Computed values

- NbSn₂ intermetallic (I4/mmm, tetragonal), (100) surface, 3.6 Å thick: PBEsol+DMFT calculated Eg 0.00 eV; vs experimental value: bulk NbSn2 (Fddd): band gap = 0 eV (a metal, no gap)
- Mg2Ir (I4/mmm): r2SCAN resistivity × MFP, worst axis 16.2 ×10⁻¹⁶ Ω m²
- BaIn2Te4 (Cccm): HSE06 + spin-orbit coupling thermopower of the undoped material at 900 K assuming DOS-proportional scattering -748 μV K⁻¹
- CdC10N2H8I2 (Cmmm): r2SCAN+rVV10 CB effective mass mn* within the layers 3.8 m_e, density of states effective mass for electrons 4.4 m_e, effective density of states for electrons at T = 300 K 2.3e+20 per cm³, energy offset of the second conduction band from the first 1.07 eV, effective mass (holes) 0.87 m_e, in-plane hole mass 0.59 m_e
- Bi3WO7 (C2): r2SCAN+U mean atomic volume 14.8 Å³ per atom
- Au₂In intermetallic (Cmc2₁, orthorhombic), (100) surface, 8.8 Å thick: vdW-DF-cx (remark: doubtful: the cells may differ in a second way, such as a distortion that only some of them made, so their differences needn't come from the stated change) D(E) averaged from about 0.2 eV below to about 0.2 eV above EF 0.394 states/eV per atom
- tungsten molybdenum telluride WMo₂Te₆ (P-6m2, hexagonal): r2SCAN+rVV10 ⟨V_Bader⟩(W) 16.8 Å^3, ⟨V_Bader⟩(Mo) 16.1 Å^3, ⟨V_Bader⟩(Te) 31.7 Å^3
- calcium rhodium iridium nitride Ca₂RhIrN₂ (Pmmm, orthorhombic): r2SCAN mean atoms-in-molecules (AIM) charge on Ca 1.47 e, mean atoms-in-molecules (AIM) charge on Rh -0.10 e, mean atoms-in-molecules (AIM) charge on Ir -0.16 e, mean atoms-in-molecules (AIM) charge on N -1.34 e